Simulation summary

When chalcopyrite LiGaTe2 [I-42d] (atoms: as cut) is calculated with G0W0@r2SCAN, the calculated QP gap at the G0W0 level is 2.96 eV. In the lab, it shows a band gap of 2.41 eV (chalcopyrite, single crystal, 298 K).